Crystal	Space group	Functional	Shortest nearest-neighbor distance [angstrom]
SrBiO2Br	P21/m	HSE06	2.067
Bi3TeSe3	P21/m	r²SCAN	2.805
Co4Ni8Cu	C2/m	r²SCAN	2.429